Crystal	Space group	Functional	Remark	Cell volume per atom [Å³ per atom]
FeMn2Pb	P4/mmm	r²SCAN	doubtful	16.9